Computed values

Q: What does DFT-r2SCAN give for Ba4Pt2In3 (space group C2/m)?
A: The real part of the dielectric constant at a wavelength of 633 nm is -4.3 and the ε2 at 633 nm is 12.

Task: estimate the DFT-r2SCAN result for LaAu3Sn (space group Cmcm).
Answer: real part of the dielectric constant at a wavelength of 633 nm -8.4 and ε2 at 633 nm 18

Q: What does DFT-r2SCAN give for CaMg2Ga6 (space group Immm)?
A: The real part of the dielectric constant at a wavelength of 633 nm is 5.1 and the ε2 at 633 nm is 40.

Q: What does DFT-r2SCAN give for YRh2Al2 (space group P4/nmm)?
A: The real part of the dielectric constant at a wavelength of 633 nm is -2.8 and the ε2 at 633 nm is 16.

Q: What does DFT-r2SCAN give for CaIrGa3 (space group I4mm)?
A: The real part of the dielectric constant at a wavelength of 633 nm is -15 and the ε2 at 633 nm is 17.

Task: estimate the DFT-r2SCAN result for PdAg7 (space group Fm-3m).
Answer: real part of the dielectric constant at a wavelength of 633 nm -13 and ε2 at 633 nm 7.2

Task: estimate the DFT-r2SCAN result for TiRh6In5 (space group Cmmm).
Answer: real part of the dielectric constant at a wavelength of 633 nm 6.4 and ε2 at 633 nm 23

Task: estimate the DFT-r2SCAN result for Au6Zn5 (space group Immm).
Answer: real part of the dielectric constant at a wavelength of 633 nm -19 and ε2 at 633 nm 8.4

Q: What does r2SCAN+rVV10 give for SrCaMg2Bi4 (space group I4mm)?
A: The real part of the dielectric constant at a wavelength of 633 nm is 9.4 and the ε2 at 633 nm is 4.4.

Q: What does DFT-r2SCAN give for Ta3Rh4Pd (space group Pmma)?
A: The real part of the dielectric constant at a wavelength of 633 nm is 3.5 and the ε2 at 633 nm is 28.

Task: estimate the DFT-r2SCAN result for La2Ni4AgSn3 (space group P-4m2).
Answer: real part of the dielectric constant at a wavelength of 633 nm -3.0 and ε2 at 633 nm 14

Task: estimate the DFT-r2SCAN result for PtInSi (space group P4/nmm).
Answer: real part of the dielectric constant at a wavelength of 633 nm -3.4 and ε2 at 633 nm 9.2

Q: What does DFT-r2SCAN give for Zr2Co5B4 (space group Fmmm)?
A: The real part of the dielectric constant at a wavelength of 633 nm is -0.54 and the ε2 at 633 nm is 23.

Q: What does r2SCAN+rVV10 give for Ba2Bi3Sb2 (space group C2/m)?
A: The real part of the dielectric constant at a wavelength of 633 nm is -2.2 and the ε2 at 633 nm is 20.

Q: What does DFT-r2SCAN give for CaPd4SnP2 (space group P4/mmm)?
A: The real part of the dielectric constant at a wavelength of 633 nm is -6.4 and the ε2 at 633 nm is 12.

Task: estimate the DFT-r2SCAN result for BaYPd10 (space group Pmmm).
Answer: real part of the dielectric constant at a wavelength of 633 nm -6.2 and ε2 at 633 nm 20

Q: What does DFT-r2SCAN give for YbNi2Zn3 (space group P6/mmm)?
A: The real part of the dielectric constant at a wavelength of 633 nm is -5.4 and the ε2 at 633 nm is 13.

Task: estimate the DFT-r2SCAN result for Ti4InGaN2 (space group P-6m2).
Answer: real part of the dielectric constant at a wavelength of 633 nm 5.5 and ε2 at 633 nm 24

Q: What does DFT-r2SCAN give for YSc5Al4 (space group P4/mmm)?
A: The real part of the dielectric constant at a wavelength of 633 nm is -1.4 and the ε2 at 633 nm is 24.

Q: What does DFT-r2SCAN give for TaNbCrMn (space group P4mm)?
A: The real part of the dielectric constant at a wavelength of 633 nm is 13 and the ε2 at 633 nm is 29.

Task: estimate the DFT-r2SCAN result for Fe5Si (space group P4/mmm).
Answer: real part of the dielectric constant at a wavelength of 633 nm -4.2 and ε2 at 633 nm 20

Task: estimate the DFT-r2SCAN result for ZrRu3Ga2 (space group P4/mmm).
Answer: real part of the dielectric constant at a wavelength of 633 nm 9.7 and ε2 at 633 nm 16

Q: What does DFT-r2SCAN give for MgZr4InN2 (space group P-6m2)?
A: The real part of the dielectric constant at a wavelength of 633 nm is 2.4 and the ε2 at 633 nm is 18.

Q: What does DFT-r2SCAN give for MgAgZn (space group P-6m2)?
A: The real part of the dielectric constant at a wavelength of 633 nm is -15 and the ε2 at 633 nm is 12.

Task: estimate the DFT-r2SCAN result for Mg3IrSi3 (space group C2/m).
Answer: real part of the dielectric constant at a wavelength of 633 nm 5.0 and ε2 at 633 nm 18

Q: What does DFT-r2SCAN give for ScNbCoRu (space group F-43m)?
A: The real part of the dielectric constant at a wavelength of 633 nm is 12 and the ε2 at 633 nm is 24.

Q: What does DFT-r2SCAN give for Mg2Co3Cu (space group R-3m)?
A: The real part of the dielectric constant at a wavelength of 633 nm is -8.3 and the ε2 at 633 nm is 16.

Task: estimate the DFT-r2SCAN result for cubic Laves phase EuPt2.
Answer: real part of the dielectric constant at a wavelength of 633 nm -4.4 and ε2 at 633 nm 27

Q: What does DFT-r2SCAN give for Y4NiPt3 (space group Pmm2)?
A: The real part of the dielectric constant at a wavelength of 633 nm is -1.2 and the ε2 at 633 nm is 14.

Q: What does DFT-r2SCAN give for AgSeF6 (space group P312)?
A: The real part of the dielectric constant at a wavelength of 633 nm is 0.65 and the ε2 at 633 nm is 0.67.

Q: What does DFT-r2SCAN give for LaY3Co (space group Pm-3m)?
A: The real part of the dielectric constant at a wavelength of 633 nm is -0.61 and the ε2 at 633 nm is 20.

Task: estimate the DFT-r2SCAN result for Y2TiAlN (space group P4/mmm).
Answer: real part of the dielectric constant at a wavelength of 633 nm 4.4 and ε2 at 633 nm 19